## BNH5Br (space group Cmc21)
HSE06+BSE results
E<sub>B</sub> of the lowest-lying direct exciton: 1.566 eV
lowest bright exciton energy: 5.066 eV
photon energy at which the absorption coefficient reaches 10 μm⁻¹: 5.429 eV
optical reflectance for 589 nm light: 7.894 %
optical constant n at 589 nm: 1.782

## ScGaAl<sub>2</sub>N<sub>4</sub> (space group P3m1)
HSE06+BSE results
E<sub>B</sub> of the lowest-lying direct exciton: 0.352 eV
lowest bright exciton energy: 3.956 eV
refractive index at 589 nm including excitonic effects: 2.416

## Mg<sub>2</sub>LaNbO<sub>6</sub> (space group R3)
HSE06+BSE results
remark: doubtful
E<sub>B</sub> of the lowest-lying direct exciton: 0.997 eV
lowest bright exciton energy: 4.278 eV
refractive index at 589 nm including excitonic effects: 2.157

## GeSnO3 (space group R3m)
G0W0+BSE results
E<sub>B</sub> of the lowest-lying direct exciton: 0.486 eV
lowest bright exciton energy: 4.084 eV
refractive index at 589 nm including excitonic effects: 2.128